Computed values

CsMg₂GaSe₄ in I-42m, tetragonal; r2SCAN+D3(BJ)-ATM; min. optical phonon freq. at Γ (imag. as negative): 47.83 cm⁻¹; relative permittivity ε_r (electronic contribution, averaged over directions): 4.969; long-wavelength index of refraction (isotropic average): 2.229
RhPd3Si4 in Pm; r2SCAN; ⟨ε_2^inter⟩ (800–2500 nm): 16
LiAg4F5 in I4; r2SCAN; convex hull distance ΔE_hull: 20 meV atom⁻¹; cohesive energy: 3.29 eV/atom; crystal density: 6.94 g/cm³
antimony in Pmma, orthorhombic; r2SCAN+rVV10; Sb 5s PDOS at E_F (states/eV/Sb atom): 0.042; Sb 5p PDOS at E_F (states/eV/Sb atom): 0.28
Pt₂Bi₃ in R-3c, rhombohedral; r2SCAN+rVV10; volume-normalized absorption cross section of a small nanosphere in water (400–700 nm): 14 μm²/μm³; volume-normalized absorption cross section of a small nanosphere in water (700–1350 nm): 3.5 μm²/μm³
Zr₂Al in I4/mcm, tetragonal; r2SCAN; net magnetic moment μ: 0.00 μ_B/atom
SrPbBr₄ in P4/mmm, tetragonal; AM05; formation enthalpy: -1.55 eV/atom
Zr₂GaSn in P2₁/m, monoclinic; r2SCAN; minimum Ga–Sn interatomic distance: 2.74 Å; minimum Zr–Ga interatomic distance: 2.77 Å
Pt5Cu in P-62m; PBEsol (remark: without LO-TO splitting); maximum zone-center phonon frequency (no LO-TO splitting): 190 cm⁻¹
PtGe₂O₆ in P-31m, trigonal; r2SCAN; bulk modulus B: 252 GPa
CaV₂(PO₄)₂F₂ in C2, monoclinic; r2SCAN+U; net magnetic moment μ: 0.00 μ_B/atom
Zn2Al2Se5 in P-3m1; r2SCAN+D3(BJ); min. optical phonon freq. at Γ (imag. as negative): -61.59 cm⁻¹